crystal & space group & functional & net moment [μB/formula unit] \\
\hline
CaGd2O4 & Fd-3m, No. 227 & r2SCAN & 0.00 \\